First-principles data

TaSi₂ [I4/mmm, no. 139] by DFT (PBEsol) → unit-cell volume (Z = 2) 86.75 Å³
BiAuIn₄Se₈ [R3m, no. 160] by r2SCAN+rVV10 → cell volume (hexagonal axes, Z = 3) 1131 Å³
B20 RuGe [P2₁3, no. 198] by r2SCAN meta-GGA → unit cell volume (Z = 4) 114.4 Å³
ZrTaRu₂ [P4/mmm, no. 123] by HSEsol → cell volume 63.76 Å³, number of atoms in the cell 4, volume per atom 15.94 Å³